orthorhombic Sr₄Zr₃O₁₀ (Pbca)
functional: r2SCAN
total spin moment: 0.00 μB/formula unit

La3BiO6 (R-3)
functional: HSE06
total spin moment: 0.00 μB/formula unit

D8m W₅Si₃
functional: r2SCAN
total spin moment: 0.00 μB/formula unit

orthorhombic YbZr₂O₅ (Cmcm)
functional: r2SCAN
total spin moment: 0.00 μB/formula unit